[PBEsol+DMFT] VMoN2 in P-6m2, No. 187: electronic specific-heat coefficient γ = 5.980 mJ/(mol K²)